Q: What does r²SCAN+rVV10 give for orthorhombic indium oxide chloride (Pmmn) (remark: without LO-TO splitting)?
A: The highest zone-center phonon frequency is 641 cm⁻¹.

Task: estimate the r²SCAN+rVV10 result for Cr₅B₃(001)/Bi₂OS₂(001) (remark: this method failed a lab check: work of separation).
Answer: work of separation 3.40 J/m²

Q: What does r²SCAN shifted to the HSE06 gap give for tetragonal PtRb₂O₂ (I4/mmm)?
A: The refractive index at long wavelengths is 1.89, the electronic permittivity is 3.56, the refractive index at 589 nm is 1.96, the birefringence at long wavelengths is 0.391, the birefringence at 589 nm is 0.477 and the Abbe number is 15.

Q: What does r²SCAN+rVV10 with HSE06 band edges give for I4mm BaSrTi2O6(100) [perovskite (110)] on F-43m LuNiSb(110)?
A: The valence offset (film less substrate) is -3.31 eV and the conduction offset (film less substrate) is -0.35 eV.

Q: What does DFT-r2SCAN give for trigonal ZnLi₂Rb₃F₉ (P-3m1)?
A: The electrons per atom (filled shells, Rb 4p) is 6.0, the band centre from the Fermi level (filled shells, Rb 4p) is -6.62 eV, the electrons per atom (filled shells, Zn 3d) is 9.6, the band centre from the Fermi level (filled shells, Zn 3d) is -5.59 eV, the electrons per atom (filled shells, F 2p) is 5.7 and the band centre from the Fermi level (filled shells, F 2p) is -1.43 eV.

As measured, Cr (Im-3m) has a longitudinal speed of sound of 6.65 km/s (polycrystal, 293 K), a transverse speed of sound of 4005 m/s (293 K) and a Debye temperature of 630 K (calorimetric, low-temperature limit).
Q: What does rVV10 give for bcc chromium metal?
A: The longitudinal speed of sound is 7.27 km/s, the transverse speed of sound is 4.21 km/s and the Debye temperature is 606 K.

Task: estimate the DFT-r2SCAN result for MgIn2Ga (P4/mmm).
Answer: colour CIELAB (L*) 95, colour CIELAB (a*) -1, colour CIELAB (b*) 0.00 and colour CIELAB (C*) 1

Task: estimate the DFT-HSE06 result for a neutral Zn vacancy in YZrZn (Cmcm) (36-atom cell).
Answer: density of states within about 0.4 eV of the Fermi level 0.668 states/eV per atom

Task: estimate the DFT-HSE06 result for orthorhombic barium fluorotitanate (Cmme).
Answer: computed smallest direct gap 6.178 eV

Task: estimate the DD-RSH-CAM result for Ti_Al in cubic aluminium nitride (Fm-3m).
Answer: transition level above valence band (+1/0) 2.67 eV, transition level below conduction band (+1/0) 4.11 eV, transition level above valence band (0/-1) 4.35 eV, transition level below conduction band (0/-1) 2.43 eV, transition level above valence band (-1/-2) 5.72 eV and transition level below conduction band (-1/-2) 1.06 eV

Task: estimate the r²SCAN+rVV10 result for OsOF4 (P21/c).
Answer: electron density of states mass 16 m_e, effective density of conduction states at 300 K 1.7e+21 per cm³, distance to the next conduction band 0.00 eV, hole mass 13 m_e, hole density of states mass 13 m_e and effective density of valence states at 300 K 1.2e+21 per cm³

Q: What does r²SCAN+U give for monoclinic V₂Ti₃O₉ (C2/c) (at T = 300 K)?
A: The median free path (heat carriers) is 44 nm, the median speed (heat carriers) is 4.2 km/s and the median lifetime (heat carriers) is 6.6 ps.